{"compound": "SnSc8Sb5", "space_group": "#82", "method": "r2SCAN+rVV10", "conventional cell volume [Å³]": 654.9, "number of atoms in the cell": 28}
{"compound": "cubic CsPbBr3", "space_group": "Pm-3m", "method": "PBEsol", "conventional cell volume [Å³]": 203.3, "number of atoms in the cell": 5}
{"compound": "Ga3Al2P4As", "space_group": "#160", "method": "GFN1-xTB (tight binding)", "conventional cell volume (hexagonal axes) [Å³]": 664.2, "number of formula units Z": 3, "volume per atom [Å³]": 22.14}
{"compound": "Ni2PdPtSiGe3", "space_group": "#6", "method": "PBEsol", "unit cell volume (8 atoms) [Å³]": 114.3}